Al4PAs3 (Pmm2, #25) was studied in PBE, where its volume of the conventional unit cell equals 182.7 Å³ and its number of formula units Z equals 1.
Within r2SCAN+U, MnAu2TeO6 (C2, #5) is found to have a volume of the conventional unit cell of 281.2 Å³, a number of atoms in the cell of 20 and a volume per atom of 14.06 Å³.
Within r2SCAN, Sm3GaO6 (Cmc2_1, #36) is found to have a volume of the conventional unit cell (Z = 4) of 570.0 Å³ and a volume per atom of 14.25 Å³.
Zr3Pt2NiGa3 (P-62m, #189) was studied in PBEsol, where its volume of the conventional unit cell (9 atoms) equals 149.3 Å³.
ilmenite-type CdSnO3 was studied in SevenNet-0 (machine-learned potential), where its volume of the conventional unit cell (hexagonal axes, 30 atoms) equals 407.9 Å³.
LiAlS2 (Pna2_1, #33) was studied in HSE06, where its volume of the conventional unit cell equals 318.1 Å³ and its number of formula units Z equals 4.
YMg3Ga2 (Immm, #71) was studied in r2SCAN, where its volume of the conventional unit cell (Z = 4) equals 521.8 Å³ and its volume per atom equals 21.74 Å³.
NdNi2Sn2 (I4/mmm) was studied in r2SCAN, where its volume of the conventional unit cell (Z = 2) equals 202.0 Å³.
MgAl2SiN4 (Pmn21) was studied in r2SCAN+rVV10, where its volume of the conventional unit cell equals 167.4 Å³ and its number of atoms in the cell equals 16.
Bi2Y2Te3S3 (Pm) was studied in HSE06+D3, where its volume of the conventional unit cell equals 301.9 Å³, its number of atoms in the cell equals 10 and its volume per atom equals 30.19 Å³.
ScBe2H (P-6m2, #187) was studied in r2SCAN, where its volume of the conventional unit cell equals 41.52 Å³, its number of atoms in the cell equals 4 and its volume per atom equals 10.38 Å³.
Within LAK, SnPb (Fm-3m, #225) is found to have a volume of the conventional unit cell (Z = 4) of 277.3 Å³ and a volume per atom of 34.67 Å³.